Computed values

[r2SCAN+rVV10, from the Fermi surface] Li2IrPt (R-3m): directionally averaged Drude plasma energy = 6.83 eV
[r2SCAN, from the Fermi surface] Nb2CS MAX phase (P63/mmc): directionally averaged Drude plasma energy = 4.99 eV
[r2SCAN, from the Fermi surface] ordered Ta0.5Nb0.5B2 (Immm): directionally averaged Drude plasma energy = 8.24 eV
[r2SCAN+rVV10, from the Fermi surface] PtK2RbGe4 (Pmmn): directionally averaged Drude plasma energy = 3.11 eV